Pb₂AlNaO₆ (space group R3) by r²SCAN => cell volume V (hexagonal axes) 365.9 Å³, number of formula units Z 3
CaRaBaSO₆ (space group F4̄3m) by GGA-PBEsol => cell volume V 521.0 Å³, number of atoms in the cell 40
α-molybdenum ditelluride by LDA => cell volume V (6 atoms) 144.3 Å³
Ti₂Si₂N₄SO (space group Cm) by MACE-MPA-0+D3(BJ) (machine-learned potential) => cell volume V (Z = 2) 259.6 Å³
Y₅C (space group P3̄m1) by r²SCAN => cell volume V (Z = 6) 1024 Å³, volume per atom 28.44 Å³
TiSnO₂Se (space group Pmm2) by revPBE (remark: doubtful: it relaxed to a cell whose proportions differ from the given one's by over 8%) => cell volume V (5 atoms) 99.50 Å³
copper(I) selenide (space group P4₃2₁2) by GGA-PBEsol => cell volume V (12 atoms) 189.2 Å³
CuNiZrSi₂ (space group I4̄m2) by r2SCAN+rVV10 => cell volume V 137.6 Å³, number of formula units Z 2
MnTiBa₂O₆ (space group P4/mmm) by PET-OMat-S (machine-learned potential) (remark: not the ground state) => cell volume V 129.8 Å³, number of atoms in the cell 10
LuYO₃ (space group I4/mcm) by GGA-PBE => cell volume V (20 atoms) 282.4 Å³
Pt₃CaGe (space group P4/nmm) by r²SCAN => cell volume V (Z = 2) 184.2 Å³
CaAuZn2Ga (space group Fmm2) by r2SCAN+SOC => cell volume V (20 atoms) 387.0 Å³
W₂VNb (space group F4̄3m) by HSE06 => cell volume V 248.6 Å³, number of formula units Z 4
corundum-type V2O3 (space group R-3c) by r2SCANh => cell volume V (hexagonal axes) 300.9 Å³, number of formula units Z 6
YPtAs (space group P63/mmc) by r²SCAN => cell volume V (12 atoms) 242.3 Å³, volume per atom 20.19 Å³
AlYPAs (space group R3m) by LDA => cell volume V (hexagonal axes, Z = 3) 304.7 Å³, volume per atom 25.40 Å³
lanthanum tantalate (space group C2/c) by GGA-PBEsol => cell volume V (Z = 4) 324.7 Å³
ZnLi₃Fe₈Ge₄ (space group I4/mmm) by GAM (remark: doubtful) => cell volume V 420.0 Å³, number of atoms in the cell 32
PtNa₂H₂ (space group I4/mmm) by r²SCAN => cell volume V 141.8 Å³, number of formula units Z 2, volume per atom 14.18 Å³
TiK₂TeO₆ (space group R3) by GGA-PBE => cell volume V (hexagonal axes) 460.2 Å³, number of atoms in the cell 30, volume per atom 15.34 Å³
W₂Sr₃N₆ (space group I4/mmm) by PET-MAD-S 1.6 (machine-learned potential) => cell volume V 325.9 Å³, number of formula units Z 2, volume per atom 14.81 Å³
K2PtP2 (space group Cmcm) by r2SCAN+rVV10 => cell volume V (Z = 4) 514.4 Å³, volume per atom 25.72 Å³
Al₂InN₂P (space group P3m1) by PET-MAD-S 1.6 (machine-learned potential) => cell volume V 90.70 Å³, number of formula units Z 1
ZrGe (space group Cmcm) by r²SCAN => cell volume V 317.6 Å³, number of atoms in the cell 16, volume per atom 19.85 Å³
AlTi₄C₂Se (space group P6̄m2) by HSE06 => cell volume V 107.7 Å³, number of atoms in the cell 8
Al₅GaPAs₅ (space group P3m1) by SevenNet-l3i5 (machine-learned potential) => cell volume V (Z = 1) 276.7 Å³
Zn₃MgO₄ (space group Pm3̄m) by SevenNet-l3i5+D3(BJ) (machine-learned potential) => cell volume V 78.59 Å³, number of formula units Z 1, volume per atom 9.824 Å³
δ2-molybdenum mononitride by PET-OMAD-S (machine-learned potential) => cell volume V (Z = 2) 39.11 Å³
GdNO₅H₂ (space group P2₁) by rVV10 => cell volume V (Z = 2) 182.5 Å³
Al₂GaAsSb₂ (space group I4̄m2) by GGA-PBEsol => cell volume V 320.9 Å³, number of atoms in the cell 12
Mg (space group Im-3m) by r²SCAN => cell volume V 45.04 Å³, number of atoms in the cell 2
Zr₂SiN₄ (space group I4̄2d) by GGA-PBE => cell volume V (Z = 4) 358.5 Å³